DFT results

## SrTe3 in Cmcm
r2SCAN+rVV10 results
magnetic moment per atom: 0.0 μB/atom

## Mn2O3(OH) in Cc
r2SCAN+U results
magnetic moment per atom: 1.0 μB/atom

## calcium metatantalate in P4/mmm
r²SCAN results
magnetic moment per atom: 0.0 μB/atom

## LiTlO2 in P4_12_12
r²SCAN results
magnetic moment per atom: 0.0 μB/atom

## Y6Fe9Co4Sb in I4/mcm
r²SCAN results
remark: the magnetic order is undecided
magnetic moment per atom: 0.0 μB/atom

## Cs2AgI in Fm-3m
r2SCAN+rVV10 results
magnetic moment per atom: 0.0 μB/atom

## KCu4Sn2 in R-3m
r²SCAN results
magnetic moment per atom: 0.0 μB/atom

## Rb2Na2BaSb2 in R-3m
r2SCAN+rVV10 results
magnetic moment per atom: 0.0 μB/atom

## lanthanum monobromide in Fm-3m
GGA-PBE results
magnetic moment per atom: 0.0 μB/atom

## HfSeS in I4/m
r2SCAN+rVV10 results
magnetic moment per atom: 0.0 μB/atom

## FeTiF6 in R-3
r²SCAN results
magnetic moment per atom: 0.5 μB/atom

## CuTeS in P213
r²SCAN results
magnetic moment per atom: 0.0 μB/atom

## BaPb(CN2)2 in R-3m
r²SCAN results
magnetic moment per atom: 0.0 μB/atom

## TiVAlB6 in P-6m2
GGA-PBE results
magnetic moment per atom: 0.0 μB/atom

## OsC2O2I2 in C2/c
r2SCAN+D3 results
magnetic moment per atom: 0.0 μB/atom

## BiTh3Se4I in Pm
HSEsol results
magnetic moment per atom: 0.0 μB/atom

## Rh2TiGa in Fm-3m
r²SCAN results
magnetic moment per atom: 0.0 μB/atom

## ScP3O9 in R32
r²SCAN results
magnetic moment per atom: 0.0 μB/atom

## Ti2Rh in I4/mmm
r2SCAN+rVV10 results
magnetic moment per atom: 0.0 μB/atom

## holmium lithium fluoride in I4_1/a
r²SCAN results
remark: 4f moments left out
magnetic moment per atom: 0.0 μB/atom
expt.: saturation moment per atom 1.16 μB (scheelite, 4.2 K)

## Li4CoMn3O8 in C2/m
r2SCAN+U results
remark: the magnetic order is undecided
magnetic moment per atom: 0.5 μB/atom

## CsYS2 in R-3m
r²SCAN results
magnetic moment per atom: 0.0 μB/atom

## Rb7Pt6Sb4 in R-3m
r2SCAN+rVV10 results
magnetic moment per atom: 0.0 μB/atom

## LiB2H6 in P2
GGA-PBE results
magnetic moment per atom: 0.0 μB/atom